Computed values

Ti2GaC (R3m); HSE06; volume of the unit cell (hexagonal axes) 162.2 Å³; number of atoms in the cell 12
orthorhombic PtCuO2 (Pmna); r2SCAN+U; volume of the conventional unit cell 94.56 Å³; number of atoms in the cell 8
trigonal AuNaO2 (P-3m1); PBEsol; volume of the unit cell (4 atoms) 53.93 Å³; volume per atom 13.48 Å³
PdSeS (P212121); r2SCAN+rVV10; volume of the conventional unit cell (Z = 4) 246.4 Å³; volume per atom 20.53 Å³
orthorhombic CuKH2O2 (Amm2); PBE; unit cell volume (12 atoms) 150.6 Å³
A15 IrTi3; PBE; cell volume V (8 atoms) 125.8 Å³
trigonal ZrWS3Se (P3m1); GFN1-xTB (tight binding) (remark: doubtful: it relaxed to a cell whose proportions differ from the given one's by over 8%); unit-cell volume 117.8 Å³; number of formula units Z 1
fluorite-type NiSi2; r2SCAN; volume of the conventional unit cell (12 atoms) 157.2 Å³
orthorhombic HgZnH3F (Amm2); PBE+D3(BJ); unit cell volume 148.7 Å³; number of formula units Z 2
cubic BiSrRaSbO6 (F-43m); MS-PBEl; unit-cell volume (40 atoms) 643.0 Å³; volume per atom 16.08 Å³
K2PdCd2Cl8 (C2/m); PBEsol; unit cell volume (26 atoms) 645.2 Å³; volume per atom 24.82 Å³
monoclinic Ti4PdS8 (C2/m); r2SCAN; volume of the unit cell (26 atoms) 481.0 Å³; volume per atom 18.50 Å³
RbAgTiO3 (C2/c); PBEsol; volume of the unit cell (24 atoms) 386.8 Å³
tetragonal TaFePb2O6 (P4/mmm); PBEsol (remark: not the ground state); cell volume V 124.8 Å³; number of formula units Z 1; volume per atom 12.48 Å³
orthorhombic SnGe3 (Fmm2); PET-OMAD-S (machine-learned potential); unit cell volume 434.0 Å³; number of formula units Z 4
TiO2-II (Pbcn); LDA+U; cell volume V 122.1 Å³; number of atoms in the cell 12